Computed values

According to r2SCAN meta-GGA, RhNiCo6 (P-6m2, no. 187) has a D(E_F) of 0.83 per eV per atom.
At the r2SCAN meta-GGA level, GaCoCrV (F-43m, no. 216) shows a mean Bader charge on vanadium atoms of 0.80 e, a mean Bader charge on chromium atoms of 0.20 e, a mean Bader charge on cobalt atoms of -0.73 e and a mean Bader charge on gallium atoms of -0.27 e.
According to r2SCAN meta-GGA, La2RhPt (P21/m) has a C11 of 99.8 GPa, a C12 of 78.5 GPa, a C13 of 60.8 GPa, a C22 of 110 GPa, a C23 of 81.1 GPa and a C33 of 117 GPa.
At the r2SCAN+rVV10 with HSE06 band edges level, a H interstitial in ThBa3Se5S2 (Imm2, no. 44) (in the growth that favours it most) (remark: further charges may be stable) shows a defect formation enthalpy with the Fermi energy at midgap of 0.76 eV.
At the r2SCAN meta-GGA level, HoHS (P-6m2) shows a holmium 5d occupation number per atom of 2.0, a hydrogen 1s occupation number per atom of 1.1, a centroid of the occupied H 1s PDOS (E_VBM = 0) of -3.24 eV, a sulfur 3p occupation number per atom of 4.6 and a centroid of the occupied S 3p PDOS (E_VBM = 0) of -2.72 eV.
At the r2SCAN meta-GGA level, Al7ScN8 (Cm, no. 8) shows a largest longitudinal component of the piezoelectric stress tensor in any direction of 1.70 C/m2, a maximum longitudinal piezoelectric strain coefficient of 7.9 pC/N, a max. piezo charge constant d (shear mode) of 9.4 pC/N, a magnitude of the hydrostatic piezoelectric coefficient d_h of 1.6 pC/N, a max. longitudinal piezo voltage constant g of 74.7 mV m/N and a maximum thickness-mode electromechanical coupling coefficient k_t² of 9.5 %.
At the r2SCAN meta-GGA level, AgSc3S (Pnma, no. 62) shows a mass per unit volume of 4.44 g cm⁻³, an energy relative to the most stable decomposition products of 27 meV per atom, a cohesive energy (E_coh) of 4.52 eV atom⁻¹ and a N(E_F) of 0.58 per eV per atom.
At the r2SCAN with HSE06 band edges level, TiN on top of CdTe (110) (remark: this method failed a lab check: a barrier's change between two contacts on one III–V crystal; this method failed a lab check: a barrier's change between two nitrides or other such compounds on Si or Ge) shows a Schottky barrier Φ_n of 0.33 eV and a Schottky barrier Φ_p of 0.91 eV.
At the r2SCAN meta-GGA level, Ta3Co4B7 (Cmcm) shows a Ta 5d projected DOS at the Fermi level (states/eV per Ta atom) of 0.38, a Co 3d projected DOS at the Fermi level (states/eV per Co atom) of 0.75 and a B 2p projected DOS at the Fermi level (states/eV per B atom) of 0.092.
At the r2SCAN meta-GGA level, In4GaAsSb4 (Cm, no. 8) shows a volume of 32.5 Å^3/atom.
Experimentally, SrCu2O2 (I41/amd) has a band gap of 3.3 eV (298 K). According to GW (G0W0 from r2SCAN), SrCu2O2 (I41/amd) has a computed width of the largest electronic gap close to E_F of 2.508 eV and a computed energy of the lowest unoccupied state relative to the highest occupied state of 2.508 eV.
According to r2SCAN meta-GGA, Al14Ca13 (C2/m, no. 12) (remark: metallic, and in good metals electrons carry most of the heat) has a bulk modulus divided by modulus of rigidity of 1.48, a longitudinal wave speed c_L of 6.17 km/s, a S-wave velocity V_S of 3.68 km/s, an average sound velocity of 4.07 km/s, a Debye temp. of 410 K and a theoretical minimum κ_L of 0.86 W/(m K).